First-principles data

- Rh-Pt-Zn compound Rh4Pt5Zn (P4/mmm), (101) surface, 5.4 Å thick film: DFT-r2SCAN density of states within about 0.2 eV of the Fermi level 1.536 states/eV per atom
- TaMoN (P4/nmm): r2SCAN+SOC density of states within about 0.2 eV of the Fermi level 0.248 states/eV per atom
- YCoAl2, (001) film, about 14 Å thick, with Ge for the outermost Al: BEEF-vdW density of states within about 0.2 eV of the Fermi level 0.712 states/eV per atom
- FeB-type TiSi (Pnma), +1.6% biaxial strain in the (100) plane: WC density of states within about 0.2 eV of the Fermi level 0.319 states/eV per atom
- La-Ni-Cu-Ga compound LaNiCuGa (R3m): r2SCAN+rVV10 density of states within about 0.2 eV of the Fermi level 0.660 states/eV per atom, mean Fermi velocity 4.147 10⁵ m/s
- Si3C (P63mc): rev-vdW-DF2 density of states within about 0.2 eV of the Fermi level 0.132 states/eV per atom
- La-Pt-Cu compound La3Pt2Cu4 (C2/m), (001) surface, 8.0 Å thick film: DFT-PBEsol density of states within about 0.2 eV of the Fermi level 0.680 states/eV per atom
- Cr-Al compound CrAl3 (I4/mmm): DFT (LDA) (remark: not the ground state) density of states within about 0.2 eV of the Fermi level 0.410 states/eV per atom, spin polarisation near the Fermi level 11.74 %, largest spin moment on one atom 2.515 μB
- SrHgIn2Ge (I4mm), -1.6% biaxial strain in the (110) plane: DFT-HSE06 density of states within about 0.2 eV of the Fermi level 0.222 states/eV per atom, energy relative to the unstrained cell 2.615 meV/atom, mean in-plane stress, positive in tension -0.943 GPa
- calcium nickel silicide (CaNiSi2) (P63/mmc), +2% [0001] uniaxial strain, lateral dimensions fixed: DFT-r2SCAN density of states within about 0.2 eV of the Fermi level 0.293 states/eV per atom, energy relative to the unstrained cell 2.399 meV/atom, uniaxial stress, positive in tension 2.176 GPa
- omega-Ta (P6/mmm): revTPSS density of states within about 0.2 eV of the Fermi level 1.028 states/eV per atom, mean Fermi velocity 4.663 10⁵ m/s
- neptunium iron silicide (NpFe2Si2) (I4/mmm), under biaxial strain of +4.5% in the (001) plane: LDA (VWN) density of states within about 0.2 eV of the Fermi level 2.369 states/eV per atom, spin polarisation near the Fermi level 73.11 %, largest spin moment on one atom 3.127 μB
- LaNi4Al (Cmmm): SG4 density of states within about 0.2 eV of the Fermi level 0.467 states/eV per atom
- Ta-Pt-Cu compound TaPt2Cu (I4/mmm): HISS density of states within about 0.2 eV of the Fermi level 0.097 states/eV per atom
- Hf-Ni-Bi compound HfNiBi (F-43m), under biaxial strain of -3% in the (110) plane: DFT-PBEsol density of states within about 0.2 eV of the Fermi level 0.558 states/eV per atom, mean Fermi velocity 4.837 10⁵ m/s, energy relative to the unstrained cell 19.72 meV/atom, mean in-plane stress, positive in tension -5.702 GPa
- BaMn2SbAs (I4mm): v2-sregTM (remark: not the ground state) density of states within about 0.2 eV of the Fermi level 0.578 states/eV per atom, spin polarisation near the Fermi level -21.29 %, largest spin moment on one atom 2.283 μB